Computed values

monoclinic BaCoF5 [C2/m] by r2SCAN+U shifted to the HSE06 gap -> n_∞ 1.62, electronic dielectric constant 2.63, real part of the complex refractive index at 589 nm 1.64, Δn (long-wavelength limit) 0.103, birefringence at 589 nm 0.116, Abbe's number 36
monoclinic Rb3Pm2HoTe6 [C2/m] by r2SCAN+rVV10 -> m_h* (∥ b) 0.38 m₀, hole effective mass along the a axis 0.38 m₀, out-of-plane hole effective mass (⊥ ab) 2.4 m₀
monoclinic TiV2Mo6 [C2/m] by r2SCAN -> DOS at E_F 0.63 per eV per atom
monoclinic MgCdTe2 [Cm], V_Cd defect, 2a site at x = 0.75, y = 0, z = 0.25, growth conditions giving the lowest defect formation energy by r2SCAN+rVV10 with HSE06 band edges -> defect formation enthalpy with the Fermi energy at midgap 1.37 eV